Simulation summary

Y-Pt-Zn compound YPtZn2 [Cmcm, No. 63] | r²SCAN | ε1 at 633 nm -7.6 | dielectric loss factor ε″ at 633 nm wavelength 14
Y-Au compound Y2Au [Pnma, No. 62] | r²SCAN | bare plasma frequency ωpl 2.36 eV | √⟨v_F²⟩ 2.56 ×10⁵ m/s | electrical resistivity times electron MFP 25.4 ×10⁻¹⁶ Ω m² | min. plasma freq. 2.09 eV | maximum plasma frequency 2.50 eV | ρ0λ along the best axis 22.1 ×10⁻¹⁶ Ω m²
Mo2ScS4Cl3 [P312, No. 149], start: r²SCAN | G0W0@r2SCAN | smallest direct energy gap from single-shot GW with r²SCAN orbitals and eigenvalues 2.08 eV | offset of the smallest direct gap above the band gap in G0W0 starting from r2SCAN 0.06 eV
Sr-La-Au-Sn compound SrLaAu4Sn4 [P4mm, No. 99], 1/1 superlattice | r²SCAN | E_f -0.63 eV per atom
Ca2SiB2O7 [P-421m, No. 113], interstitial O | r2SCAN with HSE06 band edges | unpaired electron count at charge +2 0.00 | unpaired electron count at charge +1 1 | unpaired electron count at charge 0 0.00 | unpaired electron count at charge -1 1 | unpaired electron count at charge -2 0.00
Sr3WO6 [R-3], (3-1-21) surface | r2SCAN+rVV10 | surface energy σ 1.13 J/m²
Sr-Ca-Bi compound SrCa8Bi6 [R-3, No. 148] | r2SCAN+rVV10 | mean atomic volume 36.0 Å3/atom
MgLu3Rh3Zn2 [Amm2] | PET-MAD-S 1.6 (machine-learned potential) | Voigt–Reuss–Hill shear modulus 31.94 GPa | polycrystalline Young's modulus (Hill) 86.93 GPa | Poisson's ratio (Voigt–Reuss–Hill average) 0.361 | longitudinal sound velocity vl (polycrystalline) 3.835 km s⁻¹ | vt (polycrystal) 1.790 km s⁻¹ | θD from elastic constants 227.7 K
manganese niobium oxide MnNb2O6 [Pbcn, No. 60] | r2SCAN+U | computed lowest direct bandgap 2.77 eV
Co-Pt-Cu compound CoPtCu5 [R3m, No. 160], -1.2% isotropic strain within the (0001) plane | EAM (force field) | mean atomic volume 11.9 Å3/atom
vanadium platinum nitride VPt2N [R3m, No. 160], (0001) face | r²SCAN | surface energy σ 1.43 J/m²
Hf2V3Rh [R-3m], +1% biaxial strain in the (0001) plane | OFR2 | density of states within about 0.2 eV of the Fermi energy 0.586 states/eV per atom